DFT results

Nb$_3$S$_6$Sb [No. 193] / r²SCAN+rVV10 / unit-cell volume (Z = 2): 401.0 Å³